First-principles data

SrNbNO₂ (#99)
functional: HSE06 hybrid DFT
unit-cell volume (5 atoms): 70.10 Å³
volume per atom: 14.02 Å³